| crystal | space group | theory | remark | result |
|---|---|---|---|---|
| monoclinic C6H16Br4N2Pb | #14 | r2SCAN+rVV10 | - | cell volume (Z = 2) 755.2 Å³ |
| orthorhombic CaMg2Se3 | #71 | DFT-r2SCAN | - | cell volume 269.1 Å³; number of formula units Z 2; volume per atom 22.43 Å³ |
| orthorhombic SmGaSb2 | #20 | DFT-r2SCAN | - | cell volume 420.2 Å³; number of atoms in the cell 16 |
| monoclinic Fe2STe | #11 | PBE+D3(BJ) | doubtful | cell volume 150.8 Å³; number of atoms in the cell 8 |
| BaNb3O6 | P4/mmm | DFT-r2SCAN | - | cell volume (Z = 2) 274.6 Å³ |
| orthorhombic Ba2NiGe2 | #65 | DFT-r2SCAN | - | cell volume (10 atoms) 266.6 Å³ |
| trigonal Cd2SnSSe2 | #156 | MACE-MPA-0 (machine-learned potential) | - | cell volume (6 atoms) 186.8 Å³; volume per atom 31.14 Å³ |
| trigonal Zr3C2N | #164 | optB86b-vdW | - | cell volume 75.94 Å³; number of atoms in the cell 6; volume per atom 12.66 Å³ |
| Ta2SiC | Immm | DFT-r2SCAN | - | cell volume 117.1 Å³; number of atoms in the cell 8; volume per atom 14.64 Å³ |
| tetragonal Re6SiGeC2 | #123 | DFT-PBEsol | - | cell volume (10 atoms) 132.1 Å³ |
| cubic ScNiSn | #216 | MS2 | - | cell volume 228.5 Å³; number of formula units Z 4 |
| wurtzite magnesium sulfide | - | DFT-PBEsol | - | cell volume 90.19 Å³; number of atoms in the cell 4 |
| rhombohedral AuRhO2 | #166 | DFT (LDA) | - | cell volume (hexagonal axes, 12 atoms) 147.2 Å³ |
| rhombohedral Fe5NiO8 | #166 | DFT-PBE | not the ground state | cell volume (hexagonal axes, Z = 3) 451.2 Å³ |
| CuHg2InTe4 | I-42m | DFT-HSE06 | - | cell volume 525.3 Å³; number of atoms in the cell 16 |
| Ag4Cl6F | C2 | r2SCAN+rVV10 | - | cell volume 512.4 Å³; number of atoms in the cell 22 |
| TiN | P63/mmc | DFT-PBE | - | cell volume (4 atoms) 39.74 Å³ |
| In2Ga2S5Se | C2 | vdW-DF-cx | - | cell volume 423.8 Å³; number of atoms in the cell 20 |
| orthorhombic Mg3STe2 | #44 | r2SCAN+D3(BJ)+SOC | - | cell volume 349.2 Å³; number of atoms in the cell 12 |
| CaYIr3Ga | R3m | DFT-r2SCAN | - | cell volume (hexagonal axes, Z = 3) 320.0 Å³; volume per atom 17.78 Å³ |
| hexagonal Ti2TaInC2 | #194 | DFT-r2SCAN | - | cell volume (Z = 2) 164.2 Å³ |
| trigonal Na2HfAs2 | #164 | PBEsol+SOC | - | cell volume (Z = 1) 112.9 Å³ |
| monoclinic CoVO3 | #9 | r2SCAN+U | - | cell volume 198.8 Å³; number of formula units Z 4 |
| tetragonal Sc2HfAs2 | #127 | DFT-r2SCAN | - | cell volume (Z = 2) 193.5 Å³; volume per atom 19.35 Å³ |
| monoclinic CuCoF6 | #12 | r2SCAN+U+rVV10 | - | cell volume (16 atoms) 180.3 Å³; volume per atom 11.27 Å³ |
| NaTlCl3 | Fm-3m | DFT-r2SCAN | - | cell volume (40 atoms) 1345 Å³ |
| monoclinic K2EuSiSe5 | #14 | DFT-r2SCAN | - | cell volume 1032 Å³; number of formula units Z 4; volume per atom 28.66 Å³ |
| orthorhombic V3C | #63 | HSE12s | - | cell volume (16 atoms) 167.0 Å³ |
| monoclinic Zn4ScTe6 | #12 | r2SCAN+rVV10 | - | cell volume (22 atoms) 634.9 Å³ |
| tetragonal TaAl2 | #123 | WC | - | cell volume (3 atoms) 62.92 Å³ |
| rhombohedral SrAuNiZn | #160 | DFT-PBEsol | - | cell volume (hexagonal axes, Z = 3) 253.9 Å³ |
| cubic CdO (cadmium oxide) | #225 | DFT-r2SCAN | - | cell volume 105.5 Å³; number of formula units Z 4 |